r²SCAN gives Fe₂NiIr (space group Cmmm) an EFG tensor eigenvalue Vzz for Fe of -4.91 ×10²¹ V/m², an electric field gradient asymmetry η at the iron nucleus of 0.04, an EFG tensor eigenvalue Vzz for Ni of -3.66 ×10²¹ V/m², an electric field gradient asymmetry η at the nickel nucleus of 0.70, a Ni NQCC (absolute value) of 14.3 MHz and a position of the highest-frequency peak in the nickel NQR spectrum of 7.72 MHz. r²SCAN gives Zr₂Ni₄AlSb (space group P3̄m1) an EFG tensor eigenvalue Vzz for Zr of -4.53 ×10²¹ V/m², an electric field gradient asymmetry η at the zirconium nucleus of 0.00, a Zr NQCC (absolute value) of 19.3 MHz, a position of the highest-frequency peak in the zirconium NQR spectrum of 5.78 MHz, an EFG tensor eigenvalue Vzz for Al of 4.36 ×10²¹ V/m² and an electric field gradient asymmetry η at the aluminum nucleus of 0.00. r²SCAN gives Nb₁₂RhSn₃ (space group Pmmm) an EFG tensor eigenvalue Vzz for Rh of -1.23 ×10²¹ V/m² and an electric field gradient asymmetry η at the rhodium nucleus of 0.54. r²SCAN+rVV10 predicts that NaC₆O₂Br₄ (space group P2₁/c) has an EFG tensor eigenvalue Vzz for Na of 1.61 ×10²¹ V/m², an electric field gradient asymmetry η at the sodium nucleus of 0.83, a Na NQCC (absolute value) of 4.06 MHz, a position of the highest-frequency peak in the sodium NQR spectrum of 2.25 MHz, an EFG tensor eigenvalue Vzz for O of -15.7 ×10²¹ V/m² and an electric field gradient asymmetry η at the oxygen nucleus of 0.34. r²SCAN predicts that NaEuSiO₄ (space group Pnma) has an EFG tensor eigenvalue Vzz for Na of 1.18 ×10²¹ V/m², an electric field gradient asymmetry η at the sodium nucleus of 0.52, a Na NQCC (absolute value) of 2.96 MHz, a position of the highest-frequency peak in the sodium NQR spectrum of 1.55 MHz, an EFG tensor eigenvalue Vzz for Si of -1.88 ×10²¹ V/m² and an electric field gradient asymmetry η at the silicon nucleus of 0.96. r²SCAN+rVV10 predicts that CsTlTeSe3 (space group Cmcm) has an EFG tensor eigenvalue Vzz for Te of -19.8 ×10²¹ V/m² and an electric field gradient asymmetry η at the tellurium nucleus of 0.13. r²SCAN gives YAm₆O₁₂ (space group R3̄) an EFG tensor eigenvalue Vzz for Y of 14.1 ×10²¹ V/m² and an electric field gradient asymmetry η at the yttrium nucleus of 0.00. r²SCAN+U predicts that AgBiCuF₆ (space group C2/c) has an EFG tensor eigenvalue Vzz for Ag of 5.94 ×10²¹ V/m², an electric field gradient asymmetry η at the silver nucleus of 0.80, an EFG tensor eigenvalue Vzz for Bi of 22.3 ×10²¹ V/m², an electric field gradient asymmetry η at the bismuth nucleus of 0.70, a Bi NQCC (absolute value) of 228 MHz and a position of the highest-frequency peak in the bismuth NQR spectrum of 36.4 MHz.